Al2BAs3 (P3m1), at 3 GPa by DFT (r2SCAN) -> calculated band gap 0.82 eV
Fr$_2$KEuF$_6$ (Fm$\bar{3}$m, cubic) by hybrid DFT (HSE06) -> calculated band gap 5.28 eV
BaSr$_2$Mg (P4mm, tetragonal) by hybrid DFT (HSE06) -> calculated band gap 0.00 eV
CsYTeSe (R3m, rhombohedral) by hybrid DFT (HSE06) -> calculated band gap 2.16 eV